Simulation summary

InAlO$_{3}$ (space group Pm-3m)
functional: MACE-MPA-0 (machine-learned potential)
cell volume V (5 atoms): 52.08 Å³

MgCd$_{3}$S$_{4}$ (space group P-43m)
functional: PET-OMAD-S (machine-learned potential)
cell volume V: 193.3 Å³
number of atoms in the cell: 8

MgZnIn4O8 (space group F-43m)
functional: SevenNet-l3i5 (machine-learned potential)
cell volume V: 743.9 Å³
number of formula units Z: 4

CsHS (cesium hydrosulfide) (space group R3m)
functional: r2SCAN
cell volume V (hexagonal axes): 280.1 Å³
number of formula units Z: 3

WPbS2Se2 (space group P3m1)
functional: rev-vdW-DF2
cell volume V: 134.8 Å³
number of formula units Z: 1
volume per atom: 22.47 Å³

PtPdSn2 (space group P-3m1)
functional: optB86b-vdW
cell volume V: 81.19 Å³
number of formula units Z: 1
volume per atom: 20.30 Å³

TaRuC (space group P-62m)
functional: r2SCAN
cell volume V: 105.4 Å³
number of formula units Z: 3

Sc$_{2}$InN$_{3}$ (space group I4/mmm)
functional: r2SCAN
cell volume V: 141.9 Å³
number of formula units Z: 2

W$_{7}$Re (space group C2/m)
functional: SevenNet-0 (machine-learned potential)
cell volume V (16 atoms): 257.2 Å³

VMoB$_{2}$ (space group Pmc2$_{1}$)
functional: HSE06
cell volume V (Z = 2): 76.19 Å³

In$_{2}$GaBP$_{3}$Sb (space group Amm2)
functional: r2SCAN
cell volume V: 357.3 Å³
number of formula units Z: 2
volume per atom: 22.33 Å³

ZnSi (space group R-3m)
functional: BEEF-vdW
cell volume V (hexagonal axes, 12 atoms): 184.3 Å³
volume per atom: 15.36 Å³